Calculated properties

With HSE06 hybrid DFT, we obtain for ScTlF6 (R-3) (at 10 GPa) a ΔV/V_0 of -27.95 %.

With r2SCAN+rVV10, we obtain for AlCuOSe (P4/nmm) (at 2 GPa) a ΔV/V_0 of -1.734 %.

Calculations on Pb3CdSe4 (I4/mmm) (at 8 GPa) with r2SCAN meta-GGA yield a ΔV/V_0 of -10.94 %.

With r2SCAN meta-GGA, we obtain for CoNi3SiGe (P3m1) (at 3 GPa) a ΔV/V_0 of -1.336 %.

Calculations on La4Mg3Ga (R-3m) (at 2 GPa) with r2SCAN meta-GGA yield a ΔV/V_0 of -4.784 %.

Calculations on SrMgSb (I4/mmm) (at 2 GPa) with r2SCAN meta-GGA yield a ΔV/V_0 of -4.403 %.

With r2SCAN meta-GGA, we obtain for AuIn3As2Te2 (P-4m2) (at 6 GPa) a ΔV/V_0 of -8.702 %.

Calculations on PdRu6Sn4 (P3m1) (at 3 GPa) with DFT (PBEsol) yield a ΔV/V_0 of -1.475 %.

Calculations on YTaO4 (yttrium tantalate) (P-4m2) (at 5 GPa) with r2SCAN meta-GGA yield a ΔV/V_0 of -2.469 %.

With r2SCAN meta-GGA, we obtain for Ga3NPSb (P3m1) (at 4 GPa) a ΔV/V_0 of -4.493 %.